PBE+U predicts that Ba2NiSnO6 [Fm-3m] has a net magnetic moment of 0.00 μB per formula unit. PBEsol gives NiFe [R-3m] a net magnetic moment of 3.07 μB per formula unit. PBEsol+SOC gives YVOSe2 [C2/m] a net magnetic moment of 2.01 μB per formula unit. r2SCAN+U gives Sc2AlCrO6 [R3] a net magnetic moment of 0.00 μB per formula unit.